Compound; Symmetry; Method; Result
tantalum dihydride; P-3m1, trigonal; r2SCAN; "conventional cell volume 46.14 Å³; number of atoms in the cell 6"
Mg4CdO5; Immm; MACE-MPA-0 (machine-learned potential); "volume of the unit cell 210.7 Å³; number of atoms in the cell 20; volume per atom 10.53 Å³"
K2PtCl3F; Amm2, orthorhombic; r2SCAN+rVV10; conventional cell volume (14 atoms) 341.2 Å³
body-centered cubic gold; -; LAK; "unit cell volume (2 atoms) 38.69 Å³; volume per atom 19.34 Å³"